Calculated properties

When CsH2F3 [P212121, no. 19] is calculated with r2SCAN meta-GGA, the B/G ratio is 2.73, the speed of longitudinal sound waves is 2.17 km s⁻¹, the transverse wave speed c_T is 1.08 km s⁻¹, the average elastic wave velocity v_m is 1.21 km s⁻¹, the Debye characteristic temperature is 143 K and the minimum lattice thermal conductivity κ_min is 0.38 W/m·K.
We ran r2SCAN meta-GGA on BeCdO2 [Pna21, no. 33] and found that its energy above hull (E_hull) is 90 meV atom⁻¹, its cohesive energy of the solid is 4.67 eV/atom and its ρ is 6.07 g cm⁻³.
When Al on Ti's site in Cu2TiTe3 [C2/m] (in the growth that favours it most) is calculated with r2SCAN with HSE06 band edges, the defect formation energy at mid-gap is 0.54 eV.
When V2NbC [Cmcm, no. 63] is calculated with r2SCAN meta-GGA, the magnetic moment per atom is 0.00 μB per atom.
We ran r2SCAN+U on CoCr3P6O24 [P1, no. 1] and found that its maximum ρλ over the transport axes is 344 ×10⁻¹⁶ Ω m² and its degree of spin polarization of the current is 100 %.
When CHF2KO4S2 [P21/c, no. 14] is calculated with r2SCAN+rVV10 shifted to the HSE06 gap, the photon energy at which the direct absorption coefficient reaches 1 μm⁻¹ is 6.71 eV, the calculated absorption onset energy minus bandgap is 0.02 eV, the photon energy at which the direct absorption coefficient reaches 10 μm⁻¹ is 6.71 eV, the absorption coefficient at 589 nm from direct transitions is 0.00 per μm and the ideal solar cell efficiency for a 0.5 μm thick absorber with direct absorption only is 0.0 %.
When Sc3HfAg4 [P4/mmm] is calculated with vdW-DF, the formation energy from the elements is -0.18 eV/atom.
We ran r2SCAN meta-GGA on NiPt6Cu2 [Fmmm] and found that its distance between the nearest nickel and platinum atoms is 2.62 Å and its distance between the nearest platinum and copper atoms is 2.62 Å.
We ran r2SCAN+rVV10 on C18H5F5 [P-1, no. 2] and found that its distance between the nearest carbon and hydrogen atoms is 1.08 Å, its C–C nearest-neighbor distance is 1.22 Å and its distance between the nearest carbon and fluorine atoms is 1.32 Å.
When InGeS3 [C2/m] (at 300 K) is calculated with r2SCAN+rVV10, the lattice thermal conductivity κ_L is 2.6 W/m·K, the lattice thermal conductivity without isotope scattering is 2.6 W/m·K, the lattice thermal conductivity including grain-boundary scattering (100 nm grains) is 2.0 W/m·K, the lattice heat diffusivity is 1.6 mm²/s, the volumetric specific heat at constant volume is 1.66 MJ/(m³ K) and the anharmonic phonon linewidth as a percentage of phonon frequency (weighted by heat capacity) is 2.6.
We ran r2SCAN meta-GGA on Mg2K3F7 [I4/mmm, no. 139] and found that its atomic volume is 13.8 Å³/atom.
When α-PtO2 [P-3m1, no. 164] (evaluated at temperature T = 300 K) is calculated with r2SCAN+rVV10, the phonon thermal conductivity along the a axis is 420 W/m·K, the lattice thermal conductivity κ_l in the b direction is 420 W/m·K and the lattice part of the thermal conductivity along c is 6.7 W/m·K.
When Mg2Ca6O [Fm-3m, no. 225] is calculated with r2SCAN meta-GGA, the magnetic moment per atom is 0.00 μB per atom.
When LiGdO2 [Pnma] is calculated with HSE06 hybrid DFT, the calculated band gap is 5.79 eV.
When TiMoN2 [P-6m2] is calculated with r2SCAN meta-GGA, the compression modulus is 325 GPa.
We ran r2SCAN+U on BaVP2O8 [P-1, no. 2] and found that its C11 is 124 GPa, its C12 is 3.8 GPa, its C13 is 33.1 GPa, its C22 is 98.7 GPa, its C23 is 25.3 GPa and its C33 is 77.0 GPa.